{"formula": "Bi7O5F11", "sg": "C2, monoclinic", "xc": "r2SCAN+rVV10", "net moment [μB per atom]": 0.0}
{"formula": "KNa2B3O6", "sg": "P21/c", "xc": "r2SCAN meta-GGA", "theoretical least direct gap [eV]": 4.72}